Computed values

At the r2SCAN + SOC level, p-type carriers in PrP5 (praseodymium pentaphosphide) [P21/m] (remark: The undoped crystal's own electrons and holes change the coefficient by 10 μV/K or more up to 10¹⁸ per cm³ at 300 K, up to 10²⁰ at 600 K and up to 10²⁰ at 900 K, and the second set's often at heavier doping and lower temperature too. Those values, of which some even have their sign reversed, hang on the gap, and on giving electrons and holes the same relaxation time. r2SCAN usually makes a gap too narrow. In the DFT code and without spin-orbit coupling, HSE06 gives these bands a gap of 0.53 eV) shows a thermoelectric power at 900 K and a carrier density of 1e+18 cm⁻³ of -47 μV K⁻¹, a thermoelectric power at 900 K and a carrier density of 1e+19 cm⁻³ of -17 μV K⁻¹, a thermoelectric power at 900 K and a carrier density of 1e+20 cm⁻³ of 173 μV K⁻¹ and a thermoelectric power at 900 K and a carrier density of 1e+21 cm⁻³ of 112 μV K⁻¹.
According to HSE06 + SOC, p-type carriers in zinc-blende aluminium phosphide has a thermoelectric power at 900 K and a carrier density of 1e+18 cm⁻³ of 735 μV K⁻¹, a thermoelectric power at 900 K and a carrier density of 1e+19 cm⁻³ of 537 μV K⁻¹, a thermoelectric power at 900 K and a carrier density of 1e+20 cm⁻³ of 340 μV K⁻¹ and a thermoelectric power at 900 K and a carrier density of 1e+21 cm⁻³ of 156 μV K⁻¹.
According to HSE06 + SOC, n-type carriers in chalcopyrite magnesium germanium arsenide has a thermoelectric power at 900 K and a carrier density of 1e+18 cm⁻³ of -537 μV K⁻¹, a thermoelectric power at 900 K and a carrier density of 1e+19 cm⁻³ of -360 μV K⁻¹, a thermoelectric power at 900 K and a carrier density of 1e+20 cm⁻³ of -245 μV K⁻¹ and a thermoelectric power at 900 K and a carrier density of 1e+21 cm⁻³ of -134 μV K⁻¹.
At the HSE06 + SOC level, holes in Ca2SnTe3 [Immm] shows a thermoelectric power at 900 K and a carrier density of 1e+18 cm⁻³ of 694 μV K⁻¹, a thermoelectric power at 900 K and a carrier density of 1e+19 cm⁻³ of 497 μV K⁻¹, a thermoelectric power at 900 K and a carrier density of 1e+20 cm⁻³ of 298 μV K⁻¹ and a thermoelectric power at 900 K and a carrier density of 1e+21 cm⁻³ of 92 μV K⁻¹.
At the r2SCAN + SOC level, n-type carriers in Sc2Sr2O5 [P4/mmm] shows a thermoelectric power at 900 K and a carrier density of 1e+18 cm⁻³ of -604 μV K⁻¹, a thermoelectric power at 900 K and a carrier density of 1e+19 cm⁻³ of -407 μV K⁻¹, a thermoelectric power at 900 K and a carrier density of 1e+20 cm⁻³ of -216 μV K⁻¹ and a thermoelectric power at 900 K and a carrier density of 1e+21 cm⁻³ of -69 μV K⁻¹.
At the HSE06 + SOC level, n-type carriers in AuAgF6 [R-3] shows a thermoelectric power at 900 K and a carrier density of 1e+18 cm⁻³ of -721 μV K⁻¹, a thermoelectric power at 900 K and a carrier density of 1e+19 cm⁻³ of -592 μV K⁻¹, a thermoelectric power at 900 K and a carrier density of 1e+20 cm⁻³ of -394 μV K⁻¹ and a thermoelectric power at 900 K and a carrier density of 1e+21 cm⁻³ of -199 μV K⁻¹.
At the HSE06 + SOC level, p-type carriers in Sr2MgMoO6 (strontium magnesium molybdate) [I4/m] shows a thermoelectric power at 900 K and a carrier density of 1e+18 cm⁻³ of 844 μV K⁻¹, a thermoelectric power at 900 K and a carrier density of 1e+19 cm⁻³ of 646 μV K⁻¹, a thermoelectric power at 900 K and a carrier density of 1e+20 cm⁻³ of 448 μV K⁻¹ and a thermoelectric power at 900 K and a carrier density of 1e+21 cm⁻³ of 251 μV K⁻¹.
According to r2SCAN + SOC, p-type carriers in orthorhombic silicon disulfide has a thermoelectric power at 900 K and a carrier density of 1e+18 cm⁻³ of 754 μV K⁻¹, a thermoelectric power at 900 K and a carrier density of 1e+19 cm⁻³ of 555 μV K⁻¹, a thermoelectric power at 900 K and a carrier density of 1e+20 cm⁻³ of 357 μV K⁻¹ and a thermoelectric power at 900 K and a carrier density of 1e+21 cm⁻³ of 162 μV K⁻¹.
According to r2SCAN + SOC, p-type carriers in GaZnON [Pca21] has a thermoelectric power at 900 K and a carrier density of 1e+18 cm⁻³ of 757 μV K⁻¹, a thermoelectric power at 900 K and a carrier density of 1e+19 cm⁻³ of 559 μV K⁻¹, a thermoelectric power at 900 K and a carrier density of 1e+20 cm⁻³ of 362 μV K⁻¹ and a thermoelectric power at 900 K and a carrier density of 1e+21 cm⁻³ of 178 μV K⁻¹.
According to r2SCAN + SOC, holes in NaCaAlF6 [P321] (remark: The holes are so heavy that they may hop rather than move in bands, which the calculation assumes) has a thermoelectric power at 900 K and a carrier density of 1e+18 cm⁻³ of 946 μV K⁻¹, a thermoelectric power at 900 K and a carrier density of 1e+19 cm⁻³ of 748 μV K⁻¹, a thermoelectric power at 900 K and a carrier density of 1e+20 cm⁻³ of 550 μV K⁻¹ and a thermoelectric power at 900 K and a carrier density of 1e+21 cm⁻³ of 353 μV K⁻¹.
At the r2SCAN + SOC level, p-type carriers in N-niobium(V) oxide [C2/m] (remark: The holes are so heavy that they may hop rather than move in bands, which the calculation assumes) shows a thermoelectric power at 900 K and a carrier density of 1e+18 cm⁻³ of 790 μV K⁻¹, a thermoelectric power at 900 K and a carrier density of 1e+19 cm⁻³ of 592 μV K⁻¹, a thermoelectric power at 900 K and a carrier density of 1e+20 cm⁻³ of 393 μV K⁻¹ and a thermoelectric power at 900 K and a carrier density of 1e+21 cm⁻³ of 192 μV K⁻¹.
At the HSE06 + SOC level, holes in CaGeF6 [R-3] (remark: The holes are so heavy that they may hop rather than move in bands, which the calculation assumes) shows a thermoelectric power at 900 K and a carrier density of 1e+18 cm⁻³ of 977 μV K⁻¹, a thermoelectric power at 900 K and a carrier density of 1e+19 cm⁻³ of 779 μV K⁻¹, a thermoelectric power at 900 K and a carrier density of 1e+20 cm⁻³ of 581 μV K⁻¹ and a thermoelectric power at 900 K and a carrier density of 1e+21 cm⁻³ of 382 μV K⁻¹.